[rVV10] orthorhombic zinc silicon nitride (#33): cell volume = 170.9 Å³, number of formula units Z = 4, volume per atom = 10.68 Å³
[PET-OMat-S (machine-learned potential)] NbCrGe (#189): cell volume = 134.2 Å³, number of atoms in the cell = 9, volume per atom = 14.91 Å³
[r²SCAN] Na2Pt2As (#15): cell volume = 400.6 Å³, number of atoms in the cell = 20, volume per atom = 20.03 Å³
[r²SCAN] TaVO4 (Pmn21): cell volume (Z = 2) = 134.5 Å³
[r²SCAN] PuRh3 (Pm-3m): cell volume (Z = 1) = 62.54 Å³
[r²SCAN] Be3WN4 (#31): cell volume = 142.4 Å³, number of formula units Z = 2, volume per atom = 8.900 Å³
[PBEsol] GaAl3N4 (Cm): cell volume (16 atoms) = 171.0 Å³
[revTPSS] bcc potassium: cell volume = 150.5 Å³, number of atoms in the cell = 2
[PET-OMat-S (machine-learned potential)] MnFe2Ni3 (#38): cell volume = 135.6 Å³, number of atoms in the cell = 12
[LDA] Zn2SSe (#160): cell volume (hexagonal axes) = 246.3 Å³, number of formula units Z = 3
[r²SCAN] TaCo2Cu (#225): cell volume (16 atoms) = 194.7 Å³
[r²SCAN] InGa3NP2As (#25): cell volume = 155.9 Å³, number of atoms in the cell = 8
[r²SCAN] Ni2HfGe (#63): cell volume = 224.0 Å³, number of formula units Z = 4
[MACE-MPA-0 (machine-learned potential)] Ti2TaP (#63): cell volume (16 atoms) = 246.6 Å³, volume per atom = 15.41 Å³
[MACE-MPA-0 (machine-learned potential)] Zn3InAlO6 (#160): cell volume (hexagonal axes) = 394.4 Å³, number of formula units Z = 3
[PET-OMAD-S (machine-learned potential)] GeSn3Si2N8 (#6): cell volume (14 atoms) = 191.7 Å³
[PBEsol] Ba2MgAl2O6 (#166): cell volume (hexagonal axes, Z = 3) = 478.6 Å³
[PBEsol] Cu4MoSO10 (#8): cell volume = 403.0 Å³, number of atoms in the cell = 32, volume per atom = 12.59 Å³
[PBEsol] HgIn2GeP4 (#111): cell volume = 190.1 Å³, number of atoms in the cell = 8
[r²SCAN] Ce2In4SnBi (#139): cell volume (16 atoms) = 432.5 Å³
[r2SCAN+U] Ba2CuMgMo2F14 (#15): cell volume (80 atoms) = 1107 Å³
[PBEsol] ScAl3N4 (#8): cell volume = 181.5 Å³, number of formula units Z = 2, volume per atom = 11.34 Å³
[r²SCAN] fcc gold: cell volume = 71.16 Å³, number of atoms in the cell = 4
[r²SCAN] La2Zr3O9 (#165): cell volume (28 atoms) = 410.5 Å³